DFT results

- Hf3MoFe8 (space group R3m): r2SCAN + spin-orbit coupling orbital moments (spins along c, Mo) -0.042 μB, orbital moments (spins along a, Mo) -0.041 μB
- Mn3Ni12Cu (space group P4/mmm): r2SCAN + spin-orbit coupling orbital moments (spins along c, Cu) 0.008 μB, orbital moments (spins along a, Cu) 0.002 μB
- Sr2MnAsO6 (space group I4/m): r2SCAN + spin-orbit coupling orbital moments (spins along c, Mn) -0.026 μB
- RbBaMnS4 (space group P2_1/m): r2SCAN + spin-orbit coupling orbital moments (spins along b, Mn) -0.007 μB